Compound; Space group; System; Method; Ratio of the lowest phonon gap's upper edge to its lower (1 if there is no gap) by a learned potential; Zero-point energy by a learned potential [meV per atom]; Vibrational entropy at 298 K by a learned potential [J/(mol K)]; Mean frequency of Sc's vibrations by a learned potential [cm⁻¹]; Root-mean-square displacement of Sc along one axis at 298 K by a learned potential [Å]
ScPt₃; Pm-3m; element: Sc; a learned potential, harmonic, on a structure that the potential relaxed and DFT didn't; 1.21; 28.9; 139.6; 243; 0.064